Computed values

r2SCAN+U run on CoPO4 (cobalt(III) phosphate) (Pna2_1) finished: heat capacity Cv at 50 K = 22.8 J/(mol K), heat capacity Cv at 100 K = 44.4 J/(mol K), heat capacity Cv at 200 K = 76.8 J/(mol K), heat capacity Cv at 298 K = 98.4 J/(mol K), heat capacity Cv at 600 K = 129.6 J/(mol K), heat capacity Cv at 1000 K = 141.6 J/(mol K)
DFT (r2SCAN) run on AgCuIn2S4 (I-4) finished: heat capacity Cv at 50 K = 68.8 J/(mol K), heat capacity Cv at 100 K = 119.2 J/(mol K), heat capacity Cv at 200 K = 168.0 J/(mol K), heat capacity Cv at 298 K = 184.0 J/(mol K), heat capacity Cv at 600 K = 195.2 J/(mol K), heat capacity Cv at 1000 K = 198.4 J/(mol K)
r2SCAN+U run on Ba7Fe(BO3)6 (R-3) finished: heat capacity Cv at 50 K = 150 J/(mol K), heat capacity Cv at 100 K = 314 J/(mol K), heat capacity Cv at 200 K = 477 J/(mol K), heat capacity Cv at 298 K = 566 J/(mol K), heat capacity Cv at 600 K = 704 J/(mol K), heat capacity Cv at 1000 K = 758 J/(mol K)
DFT (r2SCAN) run on 14H-SiC (P3m1) finished: heat capacity Cv at 50 K = 0.4 J/(mol K), heat capacity Cv at 100 K = 4.2 J/(mol K), heat capacity Cv at 200 K = 16.0 J/(mol K), heat capacity Cv at 298 K = 26.4 J/(mol K), heat capacity Cv at 600 K = 41.4 J/(mol K), heat capacity Cv at 1000 K = 46.6 J/(mol K); vs experiment: SiC (phase not stated): heat capacity 27 J/(mol K) (293 K, high purity)
r2SCAN+rVV10 run on C3H4KN7O (P2_1) finished: heat capacity Cv at 50 K = 45 J/(mol K), heat capacity Cv at 100 K = 91 J/(mol K), heat capacity Cv at 200 K = 138 J/(mol K), heat capacity Cv at 298 K = 176 J/(mol K), heat capacity Cv at 600 K = 272 J/(mol K), heat capacity Cv at 1000 K = 330 J/(mol K)
DFT (r2SCAN) run on Cu2F5 (C2/c) finished: heat capacity Cv at 50 K = 21.0 J/(mol K), heat capacity Cv at 100 K = 66.5 J/(mol K), heat capacity Cv at 200 K = 123.2 J/(mol K), heat capacity Cv at 298 K = 147.0 J/(mol K), heat capacity Cv at 600 K = 166.6 J/(mol K), heat capacity Cv at 1000 K = 171.5 J/(mol K)
DFT (r2SCAN) run on La6NbO12 (R-3) finished: heat capacity Cv at 50 K = 87 J/(mol K), heat capacity Cv at 100 K = 207 J/(mol K), heat capacity Cv at 200 K = 350 J/(mol K), heat capacity Cv at 298 K = 407 J/(mol K), heat capacity Cv at 600 K = 456 J/(mol K), heat capacity Cv at 1000 K = 467 J/(mol K)
DFT (r2SCAN) run on La(CN2)Cl (P2_1/m) finished: heat capacity Cv at 50 K = 20.0 J/(mol K), heat capacity Cv at 100 K = 50.5 J/(mol K), heat capacity Cv at 200 K = 80.0 J/(mol K), heat capacity Cv at 298 K = 92.5 J/(mol K), heat capacity Cv at 600 K = 108.5 J/(mol K), heat capacity Cv at 1000 K = 116.5 J/(mol K)